Compound & Symmetry & System & Theory & Result \\
\hline
Th2OsI2 & R-3m & - & r2SCAN+rVV10 & states at the Fermi level 0.22 per eV per atom \\
Sr2HoReO6 & Fm-3m & - & r2SCAN & unscreened plasma energy of free electrons 2.03 eV; lowest plasmon 1.04 eV; width of clear window above plasmon 2.64 eV; sunlight absorbed by an opaque piece 81 %; daylight through a 10 nm film 97 %; mean interband ε2 from 800 to 2500 nm 0.18 \\
In$_2$SnSe$_5$ & P1 & - & r2SCAN+rVV10 & hole mass (at 13° from [11−1]) 0.38 m_e; hole mass (at 22° from [1−1−1]) 2.3 m_e; hole mass (at 19° from [1−11]) 4.9 m_e \\
Mg2Si & Fm-3m & +1% biaxial strain in the (111) plane & AM05 & energy relative to the unstrained cell 1.568 meV/atom; mean in-plane stress, positive in tension 1.261 GPa \\